Simulation summary

When orthorhombic AuLi3Se2 in Ibam is calculated with r2SCAN, the volume of the unit cell is 468.5 Å³ and the number of atoms in the cell is 24. When orthorhombic CrGaCoO4 in Imma is calculated with r2SCAN, the volume of the unit cell is 289.0 Å³ and the number of formula units Z is 4. We ran PBEsol on CsGeN in P4/nmm and found that its volume of the unit cell (Z = 2) is 186.7 Å³. We ran PET-OMat-S (machine-learned potential) on cubic PbSn3Ag2 in Pn-3m and found that its volume of the unit cell (12 atoms) is 322.7 Å³. We ran r2SCAN on hexagonal Pt2HfB in P6222 and found that its volume of the unit cell is 181.7 Å³ and its number of formula units Z is 3. We ran MACE-MPA-0 (machine-learned potential) on cubic CoFeTiGe in F-43m and found that its volume of the unit cell is 193.3 Å³ and its number of formula units Z is 4. When Sb6SSe4Te4 in Cm is calculated with r2SCAN+D3(BJ), the volume of the unit cell (Z = 2) is 881.8 Å³ and the volume per atom is 29.39 Å³. We ran SevenNet-l3i5 (machine-learned potential) on face-centered cubic Pd and found that its volume of the unit cell is 61.85 Å³ and its number of atoms in the cell is 4. When monoclinic AlScN2 in Cm is calculated with PET-OMat-S (machine-learned potential), the volume of the unit cell (24 atoms) is 295.6 Å³ and the volume per atom is 12.32 Å³. When tetragonal CuW2Ta2 in I4/mmm is calculated with PBEsol, the volume of the unit cell is 156.7 Å³ and the number of atoms in the cell is 10. When cubic Ag6Eu6As17 in I-43m is calculated with PBE+U, the volume of the unit cell (58 atoms) is 1429 Å³. When tetragonal Bi2PdRuTh2 in P-4m2 is calculated with r2SCAN+rVV10, the volume of the unit cell is 157.0 Å³, the number of atoms in the cell is 6 and the volume per atom is 26.16 Å³. We ran r2SCAN+rVV10 on greigite (Fe3S4) in Fd-3m and found that its volume of the unit cell is 955.4 Å³ and its number of atoms in the cell is 56. We ran r2SCAN+rVV10 on monoclinic Tm2Na3SbTe6 in C2/m and found that its volume of the unit cell is 734.6 Å³ and its number of atoms in the cell is 24. When orthorhombic PdRuO4 in Cmmm is calculated with PBEsol, the volume of the unit cell is 126.2 Å³, the number of atoms in the cell is 12 and the volume per atom is 10.51 Å³. We ran LDA on hexagonal CdCaOS in P63mc and found that its volume of the unit cell is 147.8 Å³, its number of formula units Z is 2 and its volume per atom is 18.47 Å³. We ran r2SCAN+rVV10 on Ba2SiP3 in Cmce and found that its volume of the unit cell (48 atoms) is 1313 Å³. When tetragonal Ga3IrLa in I4mm is calculated with LAK, the volume of the unit cell is 206.8 Å³ and the number of formula units Z is 2. When AlTa4C3 MAX phase is calculated with r2SCAN, the volume of the unit cell (16 atoms) is 204.8 Å³. We ran r2SCAN on monoclinic Sn2Hg2Cu4SeSTe6 in Cm and found that its volume of the unit cell is 907.3 Å³, its number of atoms in the cell is 32 and its volume per atom is 28.35 Å³. When orthorhombic Ni2Zr2GeSi in Pmn21 is calculated with MACE-MPA-0 (machine-learned potential), the volume of the unit cell is 186.4 Å³ and the number of formula units Z is 2. We ran PBE on cubic CuRh in Pm-3m and found that its volume of the unit cell (2 atoms) is 26.41 Å³. When trigonal PtK2C2 in P-3m1 is calculated with PET-OMAD-S (machine-learned potential), the volume of the unit cell is 116.5 Å³ and the number of atoms in the cell is 5. We ran r2SCAN+SOC on tetragonal Ag2PdY3 in P4/mmm and found that its volume of the unit cell (6 atoms) is 137.9 Å³. When V7Rh in Im-3m is calculated with r2SCAN-L, the volume of the unit cell is 213.2 Å³, the number of formula units Z is 2 and the volume per atom is 13.33 Å³. When HfZrCN in Cm is calculated with PW91, the volume of the unit cell is 99.73 Å³, the number of atoms in the cell is 8 and the volume per atom is 12.47 Å³. We ran r2SCAN on orthorhombic CoMoGe in Pnma and found that its volume of the unit cell (12 atoms) is 158.4 Å³. When hexagonal AlMnLa3S7 in P63 is calculated with r2SCAN, the volume of the unit cell (24 atoms) is 552.2 Å³. When trigonal Sn3TiC4 in P3m1 is calculated with PET-MAD-S 1.6 (machine-learned potential), the volume of the unit cell (8 atoms) is 122.7 Å³. When trigonal Bi2Sr5Te2S6 in P-3m1 is calculated with r2SCAN, the volume of the unit cell is 443.7 Å³ and the number of atoms in the cell is 15. When β-SnS in Cmcm is calculated with PET-MAD-S 1.6 (machine-learned potential), the volume of the unit cell is 198.0 Å³ and the number of formula units Z is 4. We ran rev-vdW-DF2 on rhombohedral La2CBr2 in R-3m and found that its volume of the unit cell (hexagonal axes, Z = 3) is 419.8 Å³.